{"formula": "CuO", "sg": "No. 12", "xc": "OFR2", "calculated E_gap [eV]": 0.00}
{"formula": "HgCdTe2", "sg": "P3m1", "case": "Te vacancy, site 1b at 1/3 2/3 0.87, in the growth that favours it most", "xc": "r2SCAN+rVV10 with HSE06 band edges", "remark": "further charges may be stable", "formation energy with the Fermi level at midgap [eV]": 1.27}
{"formula": "Hf₃TaSe₈", "sg": "No. 164", "case": "neutral selenium vacancy (site 1 of 4), 36-atom supercell", "xc": "r2SCAN+D3(BJ)", "average DOS within approximately ±0.4 eV of the Fermi level [states/eV per atom]": 0.377}
{"formula": "Sc₃SeS₂", "sg": "No. 71", "xc": "r2SCAN", "distance between the nearest scandium and sulfur atoms [Å]": 2.57, "distance between the nearest scandium and selenium atoms [Å]": 2.65}
{"formula": "Ba4Bi2O", "sg": "I4mm", "case": "Bi vacancy, site 2a at 0 0 0.53", "xc": "r2SCAN+rVV10 with HSE06 band edges", "E(+/2+) - E_VBM [eV]": 0.62, "E_CBM - E(+/2+) [eV]": 0.45, "E_CBM - E(0/+) [eV]": 0.01}
{"formula": "MgMnSi₂O₆", "sg": "No. 15", "case": "evaluated at temperature T = 600 K", "xc": "r2SCAN+U", "lattice component of thermal conductivity (κl) [W/mK]": 2.7, "isotopically pure lattice thermal conductivity [W/mK]": 2.7, "lattice contribution to the thermal conductivity with 100 nm grains [W/mK]": 2.5, "thermal diffusivity α (lattice only) [mm²/s]": 0.86, "volumetric heat capacity at constant volume [MJ/(m³ K)]": 3.17, "anharmonic phonon line width in % of frequency (heat-capacity-weighted average)": 5.1}
{"formula": "Pb₃WN₄(3 1 0) surface", "sg": "No. 217", "xc": "r2SCAN", "remark": "perhaps lowered by a distortion", "γ_surf [J/m2]": 0.40}
{"formula": "GdCrCl₆", "sg": "No. 5", "xc": "HSE06", "size of the largest magnetic moment inside any gadolinium atomic sphere [Bohr magnetons]": 6.96, "size of the largest magnetic moment inside any chromium atomic sphere [Bohr magnetons]": 2.76}
{"formula": "Na₂BaCaCl₆", "sg": "No. 146", "xc": "r2SCAN+rVV10", "magnitude of CQ(Ca) [MHz]": 0.292, "highest pure quadrupole resonance frequency of calcium [MHz]": 0.063}
{"formula": "ScAlGe", "sg": "Cmcm", "xc": "r2SCAN", "phonon energy ħω below which 50% of the resistivity ρ(77 K) arises [meV]": 18}
{"formula": "La₂Y₄Li₅Cu", "sg": "No. 139", "xc": "vdW-DF2", "average DOS within approximately ±0.4 eV of the Fermi level [states/eV per atom]": 1.215}
{"formula": "MgCoZn11", "sg": "C2/m", "xc": "r2SCAN", "C46 [GPa]": -7.2}
{"formula": "As₂Se₃", "sg": "No. 163", "xc": "r2SCAN+rVV10", "N_4s(EF) of As in states/(eV·As atom)": 0.008, "N_4p(EF) of As in states/(eV·As atom)": 0.018, "N_4p(EF) of Se in states/(eV·Se atom)": 0.021}
{"formula": "Ti(101̄0)/1L InSe", "xc": "r2SCAN+rVV10 with HSE06 band edges", "remark": "the sheet didn't stay whole; this method failed a lab check: a barrier's change between two contacts, against spectra", "n-type barrier height [eV]": 0.926, "p-type barrier height [eV]": 1.486}
{"formula": "W₀.₂₅Mo₀.₇₅Se₂", "sg": "No. 194", "case": "substitutionally disordered alloy", "xc": "HSE06", "energy separation between the VBM and the lowest conduction band at the K point [eV]": 1.59}
{"formula": "rock-salt PaC", "xc": "r2SCAN", "spectral position of the reflectivity minimum [nm]": 510, "dip reflectivity R_dip [%]": 35}
{"formula": "KAg2PS4", "sg": "I-42m", "xc": "r2SCAN", "remark": "signs depend on the cell's orientation", "e14 coefficient [C m⁻²]": -0.07, "e36 coefficient [C m⁻²]": -0.12}
{"formula": "PbBiHfO₄Cl", "sg": "No. 14", "xc": "r2SCAN+rVV10", "modulus of rigidity (G) [GPa]": 36, "elastic modulus (E) [GPa]": 90}
{"formula": "LaIrPN", "sg": "No. 129", "xc": "r2SCAN", "N_5d(EF) of La in states/(eV·La atom)": 0.34, "N_4f(EF) of La in states/(eV·La atom)": 0.10, "N_5d(EF) of Ir in states/(eV·Ir atom)": 0.17, "N_3p(EF) of P in states/(eV·P atom)": 0.079, "N_2p(EF) of N in states/(eV·N atom)": 0.061}
{"formula": "Cd₂B₂O₅", "sg": "No. 2", "case": "oxygen vacancy, Wyck. 2i, x/a = 0.27, y/b = 0.7, z/c = 0.06", "xc": "r2SCAN with HSE06 band edges", "remark": "further charges may be stable", "ZPL energy for hole capture by the 0 charge state [eV]": 2.35, "Franck–Condon relaxation energy on hole trapping by the 0 charge state [eV]": 1.25, "mean energy of the phonons coupled to hole capture by a centre of charge 0 [meV]": 60, "classical energy barrier for hole capture by multiphonon emission at charge 0 [eV]": 0.24, "emission peak energy for radiative hole capture in charge state 0 [eV]": 1.10, "spectral width of the emission at T = 300 K (h⁺ capture, initial q = 0) [eV]": 0.71}
{"formula": "Ni4Pd4Cu5", "sg": "I4/m", "xc": "r2SCAN", "calculated E_gap [eV]": 0.00}
{"formula": "langasite Ba₃Fe₃NbSi₂O₁₄", "xc": "r2SCAN+U", "net magnetic moment μ [μ_B/atom]": 0.22}
{"formula": "Lu₃Pd₄(0 0 1) surface", "sg": "No. 139", "xc": "r2SCAN+rVV10", "work function [eV]": 4.57}
{"formula": "amorphous Al69B16Si15 oxide", "xc": "r2SCAN+rVV10", "remark": "a learned potential made the glass", "density (d) [g cm⁻³]": 2.869, "elastic modulus (E) [GPa]": 126.002, "average cation CN": 4.273, "average bond length d_avg [Å]": 1.737, "formation energy per atom [eV per atom]": -3.053}
{"formula": "C8H12N2O3", "sg": "P21", "xc": "r2SCAN+rVV10", "V/N [Å³ per atom]": 8.0}
{"formula": "CaAg6Ge2", "sg": "P4/mmm", "case": "+1% biaxial strain in the (001) plane", "xc": "PBEsol", "V/N [Å³ per atom]": 18.6}
{"formula": "ScGa", "sg": "No. 141", "xc": "r2SCAN", "CIELAB lightness L*": 74, "CIELAB a*": 11, "colour coordinate b*": 7, "chroma in the CIE L*a*b* colour space": 13}
{"formula": "MgZrPd2Bi2", "sg": "I-42d", "case": "at 600 K", "xc": "r2SCAN", "third-order anharmonic force in classically sampled thermal configurations as a percent of the harmonic force": 24, "four-phonon share of heat-carrying phonon scattering in per cent": 11, "percentage of κ_lat carried by phonon coherences": 6}
{"formula": "Cs₂CaP₂O₆", "sg": "No. 166", "xc": "r2SCAN", "5p orbital population per Cs atom (occupied states)": 5.9, "occupied Cs 5p band center relative to the valence band maximum [eV]": -6.60, "3p orbital population per P atom (occupied states)": 1.5, "occupied P 3p band center relative to the valence band maximum [eV]": -5.19, "2p orbital population per O atom (occupied states)": 5.1, "occupied O 2p band center relative to the valence band maximum [eV]": -2.78}
{"formula": "ZnGa₂Se₄", "sg": "No. 111", "case": "zinc vacancy", "xc": "HSE06", "E(2-/-) - E_VBM [eV]": 1.28, "E_CBM - E(2-/-) [eV]": 0.89}
{"formula": "CrB-type HfAl", "xc": "r2SCAN", "theoretical density [g cm⁻³]": 9.11, "energy above the convex hull of competing phases [meV/atom]": 20, "cohesion energy [eV per atom]": 5.47, "D(EF) [per eV per atom]": 0.51, "experiment": "density = 9.07 g/cm³ (Bf type, powder, X-ray density from cell)"}
{"formula": "Ni₃Co₂Pt", "sg": "No. 6", "xc": "EAM (force field)", "polycrystalline shear modulus in the Voigt-Reuss-Hill approximation [GPa]": 66.04, "Young's modulus E in the Hill approximation [GPa]": 177.4, "maximum zone-centre vibrational frequency of the computational cell [cm⁻¹]": 302.7, "enthalpy of mixing ΔH_mix from the P2/m end members NiPt and NiCo [meV/atom]": -30.04, "Voigt-Reuss-Hill Poisson ratio ν_VRH": 0.343, "longitudinal sound speed in the polycrystalline material [km s⁻¹]": 4.822}